DFT results

Pt₃CuAg₂ (space group #164) by r2SCAN -> calculated band gap Eg 0.0 eV
Ta₄Cr₃ (space group #191) by BEEF-vdW -> calculated band gap Eg 0.0 eV
Ce2PrTbN4 (space group P2/m) by HSE06 (remark: 4f levels left out) -> calculated band gap Eg 0.0 eV
Mg6ZnMnO8 (space group P4/mmm) by HSE06 -> calculated band gap Eg 3.3 eV